{"formula": "LaAu2", "case": "(110) film, about 8 Å thick, with In for the outermost Au", "xc": "GGA-PBEsol", "electron work function [eV]": 3.44}
{"formula": "cesium tetraiodoaluminate", "sg": "#62", "xc": "r2SCAN+rVV10", "crystal density [g/cc]": 3.99, "energy relative to the most stable decomposition products [meV per atom]": 22, "cohesive energy [eV per atom]": 2.88}
{"formula": "ZnMn2Po4", "sg": "#227", "case": "double counting: fixed, kelvin: 600", "xc": "PBEsol+DMFT at 600 K with a fixed double counting", "magnetic-ion share of the DMFT DOS at the gap edge where that share is smaller (0 if gapless or if a wide band sets the gap) [%]": 0.0}
{"formula": "NaFeO2", "sg": "Pna21", "xc": "r2SCAN+rVV10", "computed smallest direct gap [eV]": 2.67}
{"formula": "PdAgRb3O4", "sg": "#12", "xc": "r²SCAN", "highest Γ-point phonon frequency without LO–TO splitting [1/cm]": 583, "ν (strongest IR line) [1/cm]": 492, "strongest IR peak intensity normalized to the sum of all IR intensities [%]": 56, "integrated intensity of the strongest infrared band [km/mol per formula unit]": 2000, "summed intensity of all IR-active modes per unit volume [km/mol per Å³]": 20.28}
{"formula": "B1 calcium selenide", "xc": "r²SCAN", "conduction-band effective mass [mₑ]": 0.40}
{"formula": "Ti2La3N5I2", "sg": "#65", "xc": "r2SCANh", "total magnetic moment per atom [μ_B/atom]": 0.00}
{"formula": "Co3YLi2O8", "sg": "#166", "case": "double counting: following, kelvin: 600", "xc": "PBEsol+DMFT at 600 K, paramagnetic", "E_g (DMFT, paramagnetic) [eV]": 0.0, "ratio of the DMFT effective mass to the band mass": 2.1, "DMFT electronic specific heat coefficient per formula unit [mJ/(mol K²)]": 51.4, "DMFT long-time local moment along one axis in the paramagnetic state, maximum over sites [Bohr magnetons]": 0.6, "largest instantaneous local magnetic moment along one axis from DMFT [Bohr magnetons]": 1.41}
{"formula": "GeSb2", "sg": "#62", "xc": "HSE", "computed band gap [eV]": 0.00}
{"formula": "Sn4LiRb2", "sg": "#89", "xc": "GGA-PBE", "total magnetic moment per atom [μ_B/atom]": 0.00}
{"formula": "Ca2AsBr", "sg": "#166", "xc": "GGA-PBEsol", "lowest q = 0 optical phonon frequency ν_opt (minus sign if imaginary) [1/cm]": 67.46, "average ε_∞": 6.276, "average lattice thermal conductivity at 300 K [W/mK]": 1.617, "in-plane (⊥ c) lattice thermal conductivity at 300 K [W/mK]": 1.808, "κ_L along the c axis at 300 K [W/mK]": 1.235, "average lattice thermal conductivity of the isotopically pure crystal at 300 K [W/mK]": 1.628}
{"formula": "gahnite (zinc aluminate)", "case": "+0.8% uniaxial strain along [001]", "xc": "PBEsol+D3", "computed band gap [eV]": 3.98}